Simulation summary

r²SCAN+rVV10 run on SbHPOBr3F6 (Pnma) finished: magnetic moment = 0.00 μB/atom
DFT-r2SCAN run on RbCuO (I4/mmm, #139) (remark: without LO-TO splitting) finished: highest zone-center phonon = 606 cm-1
DFT-r2SCAN run on La3Ga4Cl (I4/mcm) finished: quadrupole coupling size (Cl) = 3.10 MHz, highest NQR line (Cl) = 1.55 MHz
r²SCAN+rVV10 run on Rb2PaU2S6 (C2/m, #12) finished: site moments (Pa) = 1.01 μB, site moments (U) = 2.48 μB
r²SCAN shifted to the HSE06 gap run on Ba4CePd3O12 (C2/m) finished: refractive index at 589 nm (along b) = 2.40, refractive index at 589 nm (at 5° from a) = 2.41, refractive index at 589 nm (nearly perpendicular to the ab plane) = 2.58
r²SCAN+rVV10 run on Fr4Sr3CaBi4 (Pm, #6) finished: bulk modulus = 20 GPa
r²SCAN+U run on CaLaFeMoO6 (Pc, #7) finished: effective density of valence states at 300 K = 1.9e+20 per cm³, distance to the next valence band of its spin = 0.00 eV, distance to the valence top of the other spin = 1.22 eV
PBEsol+DMFT run on Sr2CaRuO6 (I4/m, #87) finished: largest lasting moment of a d shell in the paramagnet = 1.439 μB, largest instantaneous moment of a d shell = 2.095 μB